| Crystal | Space group | Theory | Result |
|---|---|---|---|
| cubic La$_6$Pd$_6$P$_{17}$ | I$\bar{4}$3m, cubic | r²SCAN | P–P nearest-neighbor distance 2.21 Å; Pd–P nearest-neighbor distance 2.35 Å; La–P nearest-neighbor distance 2.99 Å |
| antiperovskite Ca$_3$SnO | Pm$\bar{3}$m, cubic | r²SCAN | Ca–O nearest-neighbor distance 2.41 Å; Ca–Sn nearest-neighbor distance 3.41 Å |
| Mg3Ni2Ir3B | P-62m | r²SCAN | Ir–B nearest-neighbor distance 2.22 Å; Mg–Ni nearest-neighbor distance 2.55 Å |
| triclinic Ga(SO$_4$)F | P$\bar{1}$, triclinic | r²SCAN | S–O nearest-neighbor distance 1.47 Å; Ga–F nearest-neighbor distance 1.90 Å |
| trigonal SrBiPtO$_6$ | P312, trigonal | r²SCAN | Pt–O nearest-neighbor distance 1.97 Å; Bi–O nearest-neighbor distance 2.13 Å; Sr–O nearest-neighbor distance 2.52 Å |
| cubic Sc$_{12}$Fe$_6$Ga | Im$\bar{3}$, cubic | r²SCAN | Fe–Fe nearest-neighbor distance 2.15 Å; Sc–Fe nearest-neighbor distance 2.55 Å; Sc–Ga nearest-neighbor distance 3.15 Å |
| Y2Mg3Ga2 | C2/m | r²SCAN | Ga–Ga nearest-neighbor distance 2.54 Å; Mg–Ga nearest-neighbor distance 2.78 Å; Y–Ga nearest-neighbor distance 3.02 Å |
| InAlS2 | I4/mcm | r²SCAN | Al–S nearest-neighbor distance 2.26 Å; In–In nearest-neighbor distance 2.92 Å |